Simulation summary

- InZnLaSr [F-43m, No. 216]: sX-LDA volume of the conventional unit cell (Z = 4) 477.0 Å³